First-principles data

eta-carbide W$_{3}$Ni$_{3}$C
functional: r²SCAN
vibrational entropy at 50 K: 15.4 J/(mol K)
vibrational entropy at 100 K: 58.8 J/(mol K)
vibrational entropy at 200 K: 137.9 J/(mol K)
vibrational entropy at 298 K: 195.3 J/(mol K)
vibrational entropy at 600 K: 308.7 J/(mol K)
vibrational entropy at 1000 K: 395.5 J/(mol K)

KB3H8 (P21/m)
functional: r²SCAN
vibrational entropy at 50 K: 19 J/(mol K)
vibrational entropy at 100 K: 53 J/(mol K)
vibrational entropy at 200 K: 104 J/(mol K)
vibrational entropy at 298 K: 146 J/(mol K)
vibrational entropy at 600 K: 252 J/(mol K)
vibrational entropy at 1000 K: 361 J/(mol K)

Be$_{2}$GeSiP$_{4}$ (I$\bar{4}$, #82)
functional: r²SCAN
vibrational entropy at 50 K: 5.6 J/(mol K)
vibrational entropy at 100 K: 28.0 J/(mol K)
vibrational entropy at 200 K: 87.2 J/(mol K)
vibrational entropy at 298 K: 141.6 J/(mol K)
vibrational entropy at 600 K: 261.6 J/(mol K)
vibrational entropy at 1000 K: 359.2 J/(mol K)

BaSnS$_{3}$ (Pnma, #62)
functional: r²SCAN+rVV10
vibrational entropy at 50 K: 18.5 J/(mol K)
vibrational entropy at 100 K: 56.0 J/(mol K)
vibrational entropy at 200 K: 119.5 J/(mol K)
vibrational entropy at 298 K: 164.5 J/(mol K)
vibrational entropy at 600 K: 248.0 J/(mol K)
vibrational entropy at 1000 K: 311.0 J/(mol K)

FeTa$_{3}$S$_{6}$ (P6$_{3}$22, #182)
functional: r²SCAN
vibrational entropy at 50 K: 19 J/(mol K)
vibrational entropy at 100 K: 68 J/(mol K)
vibrational entropy at 200 K: 173 J/(mol K)
vibrational entropy at 298 K: 254 J/(mol K)
vibrational entropy at 600 K: 417 J/(mol K)
vibrational entropy at 1000 K: 541 J/(mol K)

ZnNiPt2O6 (Cmmm)
functional: r²SCAN+U
vibrational entropy at 50 K: 11 J/(mol K)
vibrational entropy at 100 K: 41 J/(mol K)
vibrational entropy at 200 K: 110 J/(mol K)
vibrational entropy at 298 K: 173 J/(mol K)
vibrational entropy at 600 K: 317 J/(mol K)
vibrational entropy at 1000 K: 437 J/(mol K)

BSeF (P3m1, #156)
functional: r²SCAN+rVV10
vibrational entropy at 50 K: 7.5 J/(mol K)
vibrational entropy at 100 K: 21.0 J/(mol K)
vibrational entropy at 200 K: 46.5 J/(mol K)
vibrational entropy at 298 K: 66.9 J/(mol K)
vibrational entropy at 600 K: 110.1 J/(mol K)
vibrational entropy at 1000 K: 145.8 J/(mol K)

Mg$_{3}$In$_{2}$Se$_{6}$ (R3, #146)
functional: r²SCAN+rVV10
vibrational entropy at 50 K: 64 J/(mol K)
vibrational entropy at 100 K: 156 J/(mol K)
vibrational entropy at 200 K: 301 J/(mol K)
vibrational entropy at 298 K: 400 J/(mol K)
vibrational entropy at 600 K: 585 J/(mol K)
vibrational entropy at 1000 K: 724 J/(mol K)

Ru$_{2}$Al$_{3}$ (I4/mmm, #139)
functional: r²SCAN
vibrational entropy at 50 K: 4.0 J/(mol K)
vibrational entropy at 100 K: 24.0 J/(mol K)
vibrational entropy at 200 K: 74.0 J/(mol K)
vibrational entropy at 298 K: 114.0 J/(mol K)
vibrational entropy at 600 K: 195.0 J/(mol K)
vibrational entropy at 1000 K: 257.0 J/(mol K)

K3NpO4(OH)2·2H2O (P21/c)
functional: r²SCAN
vibrational entropy at 50 K: 38 J/(mol K)
vibrational entropy at 100 K: 113 J/(mol K)
vibrational entropy at 200 K: 250 J/(mol K)
vibrational entropy at 298 K: 353 J/(mol K)
vibrational entropy at 600 K: 578 J/(mol K)
vibrational entropy at 1000 K: 767 J/(mol K)

K3SmGa3B12S12I (P6322)
functional: r²SCAN
vibrational entropy at 50 K: 112 J/(mol K)
vibrational entropy at 100 K: 262 J/(mol K)
vibrational entropy at 200 K: 522 J/(mol K)
vibrational entropy at 298 K: 726 J/(mol K)
vibrational entropy at 600 K: 1181 J/(mol K)
vibrational entropy at 1000 K: 1562 J/(mol K)

CaAgP (Pnma, #62)
functional: r²SCAN
vibrational entropy at 50 K: 12.6 J/(mol K)
vibrational entropy at 100 K: 36.9 J/(mol K)
vibrational entropy at 200 K: 76.8 J/(mol K)
vibrational entropy at 298 K: 104.1 J/(mol K)
vibrational entropy at 600 K: 154.5 J/(mol K)
vibrational entropy at 1000 K: 192.3 J/(mol K)

Ag$_{3}$In$_{2}$(PO$_{4}$)$_{3}$ (C2/c, #15)
functional: r²SCAN
vibrational entropy at 50 K: 64 J/(mol K)
vibrational entropy at 100 K: 160 J/(mol K)
vibrational entropy at 200 K: 324 J/(mol K)
vibrational entropy at 298 K: 452 J/(mol K)
vibrational entropy at 600 K: 732 J/(mol K)
vibrational entropy at 1000 K: 968 J/(mol K)

WMo$_{2}$O$_{6}$ (P4$_{2}$/mnm, #136)
functional: r²SCAN+U
vibrational entropy at 50 K: 8.1 J/(mol K)
vibrational entropy at 100 K: 34.2 J/(mol K)
vibrational entropy at 200 K: 99.9 J/(mol K)
vibrational entropy at 298 K: 160.2 J/(mol K)
vibrational entropy at 600 K: 292.5 J/(mol K)
vibrational entropy at 1000 K: 401.4 J/(mol K)

LaAs$_{2}$P (Pm, #6)
functional: r²SCAN
vibrational entropy at 50 K: 15.6 J/(mol K)
vibrational entropy at 100 K: 49.6 J/(mol K)
vibrational entropy at 200 K: 103.6 J/(mol K)
vibrational entropy at 298 K: 139.6 J/(mol K)
vibrational entropy at 600 K: 207.2 J/(mol K)
vibrational entropy at 1000 K: 257.6 J/(mol K)

CaMg$_{2}$CrN$_{4}$ (Pmn2$_{1}$, #31)
functional: r²SCAN
vibrational entropy at 50 K: 5.6 J/(mol K)
vibrational entropy at 100 K: 25.6 J/(mol K)
vibrational entropy at 200 K: 78.4 J/(mol K)
vibrational entropy at 298 K: 128.8 J/(mol K)
vibrational entropy at 600 K: 243.2 J/(mol K)
vibrational entropy at 1000 K: 338.4 J/(mol K)